First-principles data

Ca2BN2H (space group Pnma), hole-type charge carriers
functional: HSE06 + SOC
Seebeck coefficient at 900 K (doping 1e+18 per cm³): 749 μV/K
Seebeck coefficient at 900 K (doping 1e+19 per cm³): 551 μV/K
Seebeck coefficient at 900 K (doping 1e+20 per cm³): 356 μV/K
Seebeck coefficient at 900 K (doping 1e+21 per cm³): 173 μV/K

AgAsSe2 (space group R-3m), holes
functional: r²SCAN + SOC
remark: The undoped crystal's own electrons and holes change the coefficient by 10 μV/K or more up to 10¹⁹ per cm³ at 300 K, up to 10²⁰ at 600 K and up to 10²⁰ at 900 K, and the second set's often at heavier doping and lower temperature too. Those values, of which some even have their sign reversed, hang on the gap, and on giving electrons and holes the same relaxation time. r2SCAN usually makes a gap too narrow. HSE06 gives these bands a gap of 0.36 eV
Seebeck coefficient at 900 K (doping 1e+18 per cm³): -20 μV/K
Seebeck coefficient at 900 K (doping 1e+19 per cm³): -10 μV/K
Seebeck coefficient at 900 K (doping 1e+20 per cm³): 78 μV/K
Seebeck coefficient at 900 K (doping 1e+21 per cm³): 145 μV/K

NH4BePO4 (space group Pna21), conduction electrons
functional: HSE06 + SOC
Seebeck coefficient at 900 K (doping 1e+18 per cm³): -557 μV/K
Seebeck coefficient at 900 K (doping 1e+19 per cm³): -360 μV/K
Seebeck coefficient at 900 K (doping 1e+20 per cm³): -175 μV/K

gudmundite (FeSbS), conduction electrons
functional: r²SCAN + SOC
remark: The undoped crystal's own electrons and holes change the coefficient by 10 μV/K or more up to 10¹⁸ per cm³ at 600 K and up to 10²⁰ at 900 K, and the second set's often at heavier doping and lower temperature too. Those values hang on the gap, and on giving electrons and holes the same relaxation time. r2SCAN usually makes a gap too narrow
Seebeck coefficient at 900 K (doping 1e+18 per cm³): -151 μV/K
Seebeck coefficient at 900 K (doping 1e+19 per cm³): -312 μV/K
Seebeck coefficient at 900 K (doping 1e+20 per cm³): -460 μV/K
Seebeck coefficient at 900 K (doping 1e+21 per cm³): -276 μV/K

LT-NiMg2H4, hole-type charge carriers
functional: r²SCAN + SOC
Seebeck coefficient at 900 K (doping 1e+18 per cm³): 807 μV/K
Seebeck coefficient at 900 K (doping 1e+19 per cm³): 608 μV/K
Seebeck coefficient at 900 K (doping 1e+20 per cm³): 410 μV/K
Seebeck coefficient at 900 K (doping 1e+21 per cm³): 214 μV/K

Bi6GeTe10 (space group R-3m), hole-type charge carriers
functional: r²SCAN + SOC
remark: The undoped crystal's own electrons and holes change the coefficient by 10 μV/K or more up to 10¹⁹ per cm³ at 300 K, up to 10²⁰ at 600 K and up to 10²⁰ at 900 K, and the second set's often at heavier doping and lower temperature too. Those values, of which some even have their sign reversed, hang on the gap, and on giving electrons and holes the same relaxation time. r2SCAN usually makes a gap too narrow. HSE06 gives these bands a gap of 0.02 eV
Seebeck coefficient at 900 K (doping 1e+18 per cm³): -18 μV/K
Seebeck coefficient at 900 K (doping 1e+20 per cm³): 117 μV/K

PbK2P4O12 (space group I-4), conduction electrons
functional: r²SCAN + SOC
Seebeck coefficient at 900 K (doping 1e+18 per cm³): -720 μV/K
Seebeck coefficient at 900 K (doping 1e+19 per cm³): -522 μV/K
Seebeck coefficient at 900 K (doping 1e+20 per cm³): -324 μV/K
Seebeck coefficient at 900 K (doping 1e+21 per cm³): -128 μV/K

ReO2F3 (space group P21/c), conduction electrons
functional: HSE06 + SOC
remark: The electrons are so heavy that they may hop rather than move in bands, which the calculation assumes
Seebeck coefficient at 900 K (doping 1e+18 per cm³): -867 μV/K
Seebeck coefficient at 900 K (doping 1e+19 per cm³): -669 μV/K
Seebeck coefficient at 900 K (doping 1e+20 per cm³): -470 μV/K
Seebeck coefficient at 900 K (doping 1e+21 per cm³): -271 μV/K

BaIn2P4O14 (space group C2/c), conduction electrons
functional: HSE06 + SOC
Seebeck coefficient at 900 K (doping 1e+18 per cm³): -548 μV/K
Seebeck coefficient at 900 K (doping 1e+19 per cm³): -351 μV/K
Seebeck coefficient at 900 K (doping 1e+20 per cm³): -167 μV/K

BaSi7P10 (space group P1), conduction electrons
functional: r²SCAN + SOC
remark: The undoped crystal's own electrons and holes change the coefficient by 10 μV/K or more up to 10¹⁸ per cm³ at 900 K, and the second set's often at heavier doping and lower temperature too. Those values hang on the gap, and on giving electrons and holes the same relaxation time. r2SCAN usually makes a gap too narrow. HSE06 gives these bands a gap of 1.38 eV
Seebeck coefficient at 900 K (doping 1e+18 per cm³): -597 μV/K
Seebeck coefficient at 900 K (doping 1e+19 per cm³): -440 μV/K
Seebeck coefficient at 900 K (doping 1e+20 per cm³): -254 μV/K
Seebeck coefficient at 900 K (doping 1e+21 per cm³): -102 μV/K

SnCdCu2Se2S2 (space group C2), conduction electrons
functional: HSE06 + SOC
Seebeck coefficient at 900 K (doping 1e+18 per cm³): -369 μV/K
Seebeck coefficient at 900 K (doping 1e+19 per cm³): -195 μV/K
Seebeck coefficient at 900 K (doping 1e+20 per cm³): -80 μV/K

TaLiO2 (space group P63/mmc), hole-type charge carriers
functional: r²SCAN + SOC
Seebeck coefficient at 900 K (doping 1e+18 per cm³): 614 μV/K
Seebeck coefficient at 900 K (doping 1e+19 per cm³): 417 μV/K
Seebeck coefficient at 900 K (doping 1e+20 per cm³): 229 μV/K
Seebeck coefficient at 900 K (doping 1e+21 per cm³): 109 μV/K

Ba3Ge6O12N2 (space group P-3), holes
functional: HSE06 + SOC
Seebeck coefficient at 900 K (doping 1e+18 per cm³): 802 μV/K
Seebeck coefficient at 900 K (doping 1e+19 per cm³): 603 μV/K
Seebeck coefficient at 900 K (doping 1e+20 per cm³): 405 μV/K
Seebeck coefficient at 900 K (doping 1e+21 per cm³): 205 μV/K

full-Heusler Fe2NbAl (space group Fm-3m), electrons
functional: r²SCAN + SOC
remark: The undoped crystal's own electrons and holes change the coefficient by 10 μV/K or more up to 10¹⁹ per cm³ at 600 K and up to 10²⁰ at 900 K, and the second set's often at heavier doping and lower temperature too. Those values, of which some even have their sign reversed, hang on the gap, and on giving electrons and holes the same relaxation time
Seebeck coefficient at 900 K (doping 1e+18 per cm³): 88 μV/K
Seebeck coefficient at 900 K (doping 1e+19 per cm³): -51 μV/K
Seebeck coefficient at 900 K (doping 1e+20 per cm³): -402 μV/K
Seebeck coefficient at 900 K (doping 1e+21 per cm³): -256 μV/K

InAgP2Se6 (space group P-31c), hole-type charge carriers
functional: HSE06 + SOC
Seebeck coefficient at 900 K (doping 1e+18 per cm³): 762 μV/K
Seebeck coefficient at 900 K (doping 1e+19 per cm³): 567 μV/K
Seebeck coefficient at 900 K (doping 1e+20 per cm³): 369 μV/K
Seebeck coefficient at 900 K (doping 1e+21 per cm³): 176 μV/K

Cu2CsICl2 (space group P21/m), conduction electrons
functional: r²SCAN + SOC
Seebeck coefficient at 900 K (doping 1e+18 per cm³): -530 μV/K
Seebeck coefficient at 900 K (doping 1e+19 per cm³): -334 μV/K
Seebeck coefficient at 900 K (doping 1e+20 per cm³): -153 μV/K

Bi2ZnBa (space group I4/mmm), conduction electrons
functional: r²SCAN + SOC
remark: The undoped crystal's own electrons and holes change the coefficient by 10 μV/K or more up to 10²⁰ per cm³ at 300 K, up to 10²¹ at 600 K and up to 10²¹ at 900 K, and the second set's often at heavier doping and lower temperature too. Those values, of which some even have their sign reversed, hang on the overlap, and on giving electrons and holes the same relaxation time. r2SCAN can close a real gap. HSE06 gives these bands no gap
Seebeck coefficient at 900 K (doping 1e+18 per cm³): -19 μV/K
Seebeck coefficient at 900 K (doping 1e+19 per cm³): -20 μV/K
Seebeck coefficient at 900 K (doping 1e+20 per cm³): -29 μV/K
Seebeck coefficient at 900 K (doping 1e+21 per cm³): -71 μV/K

SnI2 (space group C2/m), hole-type charge carriers
functional: r²SCAN + SOC
Seebeck coefficient at 900 K (doping 1e+18 per cm³): 684 μV/K
Seebeck coefficient at 900 K (doping 1e+19 per cm³): 486 μV/K
Seebeck coefficient at 900 K (doping 1e+20 per cm³): 291 μV/K
Seebeck coefficient at 900 K (doping 1e+21 per cm³): 106 μV/K

SrBa5Te6 (space group C2/m), hole-type charge carriers
functional: r²SCAN + SOC
Seebeck coefficient at 900 K (doping 1e+18 per cm³): 645 μV/K
Seebeck coefficient at 900 K (doping 1e+19 per cm³): 447 μV/K
Seebeck coefficient at 900 K (doping 1e+20 per cm³): 257 μV/K
Seebeck coefficient at 900 K (doping 1e+21 per cm³): 106 μV/K

Pt3NaO4 (space group Pm-3n), conduction electrons
functional: r²SCAN + SOC
remark: The undoped crystal's own electrons and holes change the coefficient by 10 μV/K or more up to 10²¹ per cm³ at 300 K, up to 10²¹ at 600 K and up to 10²¹ at 900 K, and the second set's often at heavier doping and lower temperature too. Those values, of which some even have their sign reversed, hang on the overlap, and on giving electrons and holes the same relaxation time. r2SCAN can close a real gap
Seebeck coefficient at 900 K (doping 1e+18 per cm³): 11 μV/K
Seebeck coefficient at 900 K (doping 1e+19 per cm³): 11 μV/K
Seebeck coefficient at 900 K (doping 1e+20 per cm³): 11 μV/K
Seebeck coefficient at 900 K (doping 1e+21 per cm³): 17 μV/K

In4GeS4 (space group Pa-3), hole-type charge carriers
functional: hybrid DFT (HSE06)
Seebeck coefficient at 900 K (doping 1e+18 per cm³): 716 μV/K
Seebeck coefficient at 900 K (doping 1e+19 per cm³): 518 μV/K
Seebeck coefficient at 900 K (doping 1e+20 per cm³): 320 μV/K
Seebeck coefficient at 900 K (doping 1e+21 per cm³): 126 μV/K

ScNb3P6O24 (space group R3), hole-type charge carriers
functional: HSE06 + SOC
remark: The holes are so heavy that they may hop rather than move in bands, which the calculation assumes
Seebeck coefficient at 900 K (doping 1e+18 per cm³): 827 μV/K
Seebeck coefficient at 900 K (doping 1e+19 per cm³): 629 μV/K
Seebeck coefficient at 900 K (doping 1e+20 per cm³): 430 μV/K
Seebeck coefficient at 900 K (doping 1e+21 per cm³): 230 μV/K

alpha-Mg2V2O7 (space group P21/c), holes
functional: HSE06 + SOC
remark: The holes are so heavy that they may hop rather than move in bands, which the calculation assumes
Seebeck coefficient at 900 K (doping 1e+18 per cm³): 811 μV/K
Seebeck coefficient at 900 K (doping 1e+19 per cm³): 612 μV/K
Seebeck coefficient at 900 K (doping 1e+20 per cm³): 414 μV/K
Seebeck coefficient at 900 K (doping 1e+21 per cm³): 218 μV/K

NbIrSr2O6 (space group C2/m), hole-type charge carriers
functional: r²SCAN + SOC
remark: The undoped crystal's own electrons and holes change the coefficient by 10 μV/K or more up to 10¹⁸ per cm³ at 900 K, and the second set's often at heavier doping and lower temperature too. Those values hang on the gap, and on giving electrons and holes the same relaxation time. r2SCAN usually makes a gap too narrow. HSE06 gives these bands a gap of 2.55 eV
Seebeck coefficient at 900 K (doping 1e+18 per cm³): 768 μV/K
Seebeck coefficient at 900 K (doping 1e+19 per cm³): 639 μV/K
Seebeck coefficient at 900 K (doping 1e+20 per cm³): 441 μV/K
Seebeck coefficient at 900 K (doping 1e+21 per cm³): 243 μV/K